[r2SCAN, harmonic] Ga2Yb (space group P63/mmc, No. 194): ratio of the lowest phonon gap's upper edge to its lower (1 if there is no gap) by r2SCAN = 1, zero-point energy by r2SCAN = 23.8 meV per atom, vibrational entropy at 298 K by r2SCAN = 119.1 J/(mol K)
[r2SCAN, harmonic] Al2Co7Fe2B8 (space group Immm, No. 71): ratio of the lowest phonon gap's upper edge to its lower (1 if there is no gap) by r2SCAN = 1.07, zero-point energy by r2SCAN = 73.5 meV per atom, vibrational entropy at 298 K by r2SCAN = 304 J/(mol K), harmonic heat capacity per volume at 298 K by r2SCAN = 3.58 MJ/(m³·K)
[r2SCAN+rVV10, harmonic] TmSbTe (space group P4/nmm, No. 129), element: Te: ratio of the lowest phonon gap's upper edge to its lower (1 if there is no gap) by r2SCAN = 1, zero-point energy by r2SCAN = 19.3 meV per atom, vibrational entropy at 298 K by r2SCAN = 131.1 J/(mol K), mean frequency of Te's vibrations by r2SCAN = 111 cm⁻¹, mean force constant of Te by r2SCAN = 98 N/m
[r2SCAN, harmonic] Be2TiC2 (space group P-3m1, No. 164), at: M: ratio of the lowest phonon gap's upper edge to its lower (1 if there is no gap) by r2SCAN = 1, zero-point energy by r2SCAN = 101.2 meV per atom, vibrational entropy at 298 K by r2SCAN = 45.0 J/(mol K), lowest phonon at M (negative if imaginary) by r2SCAN = 224 cm⁻¹
[r2SCAN, harmonic] Pt2NiHf3 (space group Cmcm, No. 63): ratio of the lowest phonon gap's upper edge to its lower (1 if there is no gap) by r2SCAN = 1.1, zero-point energy by r2SCAN = 22.9 meV per atom, vibrational entropy at 298 K by r2SCAN = 240.6 J/(mol K)
[r2SCAN, harmonic] CdAcPO (space group P4/nmm, No. 129): ratio of the lowest phonon gap's upper edge to its lower (1 if there is no gap) by r2SCAN = 1.11, zero-point energy by r2SCAN = 35.9 meV per atom, vibrational entropy at 298 K by r2SCAN = 132.8 J/(mol K)
[r2SCAN, harmonic] Lu2MgTaO5N (space group P21): ratio of the lowest phonon gap's upper edge to its lower (1 if there is no gap) by r2SCAN = 1.09, zero-point energy by r2SCAN = 65.3 meV per atom, vibrational entropy at 298 K by r2SCAN = 203 J/(mol K)
[r2SCAN, harmonic] LaAu2Si2 (space group I4/mmm), element: Au: ratio of the lowest phonon gap's upper edge to its lower (1 if there is no gap) by r2SCAN = 1.09, zero-point energy by r2SCAN = 29.0 meV per atom, vibrational entropy at 298 K by r2SCAN = 193.5 J/(mol K), mean frequency of Au's vibrations by r2SCAN = 69 cm⁻¹, mean force constant of Au by r2SCAN = 71 N/m, root-mean-square displacement of Au along one axis at 0 K by r2SCAN = 0.0372 Å
[r2SCAN, harmonic] InLaO (space group P4/nmm, No. 129): ratio of the lowest phonon gap's upper edge to its lower (1 if there is no gap) by r2SCAN = 1.24, zero-point energy by r2SCAN = 33.4 meV per atom, vibrational entropy at 298 K by r2SCAN = 110.7 J/(mol K)
[r2SCAN, harmonic] strontium zincate (SrZnO2) (space group Pnma, No. 62): ratio of the lowest phonon gap's upper edge to its lower (1 if there is no gap) by r2SCAN = 1, zero-point energy by r2SCAN = 50.1 meV per atom, vibrational entropy at 298 K by r2SCAN = 98.4 J/(mol K)
[r2SCAN, harmonic] Ag9Ti4C3 (space group R-3m, No. 166): ratio of the lowest phonon gap's upper edge to its lower (1 if there is no gap) by r2SCAN = 1.05, zero-point energy by r2SCAN = 45.4 meV per atom, vibrational entropy at 298 K by r2SCAN = 510 J/(mol K)
[r2SCAN, harmonic] ordered Cu2Te2.5S0.5 (space group Pmmn, No. 59), element: Cu: ratio of the lowest phonon gap's upper edge to its lower (1 if there is no gap) by r2SCAN = 1.33, zero-point energy by r2SCAN = 21.6 meV per atom, vibrational entropy at 298 K by r2SCAN = 219.5 J/(mol K), mean frequency of Cu's vibrations by r2SCAN = 114 cm⁻¹, mean force constant of Cu by r2SCAN = 59 N/m, root-mean-square displacement of Cu along one axis at 0 K by r2SCAN = 0.0552 Å
[r2SCAN, harmonic] Ga16InZr31 (space group Fmm2, No. 42): ratio of the lowest phonon gap's upper edge to its lower (1 if there is no gap) by r2SCAN = 1, zero-point energy by r2SCAN = 27.9 meV per atom, vibrational entropy at 298 K by r2SCAN = 1675 J/(mol K)
[r2SCAN, harmonic] ScNi4Zn8 (space group I4/mmm), element: Sc: ratio of the lowest phonon gap's upper edge to its lower (1 if there is no gap) by r2SCAN = 1, zero-point energy by r2SCAN = 30.6 meV per atom, vibrational entropy at 298 K by r2SCAN = 434 J/(mol K), mean frequency of Sc's vibrations by r2SCAN = 158 cm⁻¹, mean force constant of Sc by r2SCAN = 74 N/m, root-mean-square displacement of Sc along one axis at 0 K by r2SCAN = 0.0532 Å
[r2SCAN+rVV10, harmonic] GaHfSb (space group Fdd2, No. 43), element: Sb: ratio of the lowest phonon gap's upper edge to its lower (1 if there is no gap) by r2SCAN = 1, zero-point energy by r2SCAN = 24.4 meV per atom, vibrational entropy at 298 K by r2SCAN = 114.3 J/(mol K), mean frequency of Sb's vibrations by r2SCAN = 135 cm⁻¹, mean force constant of Sb by r2SCAN = 144 N/m, root-mean-square displacement of Sb along one axis at 0 K by r2SCAN = 0.0341 Å
[r2SCAN, harmonic] ScTbSe2 (space group R-3m, No. 166): ratio of the lowest phonon gap's upper edge to its lower (1 if there is no gap) by r2SCAN = 1.19, zero-point energy by r2SCAN = 25.3 meV per atom, vibrational entropy at 298 K by r2SCAN = 158.8 J/(mol K)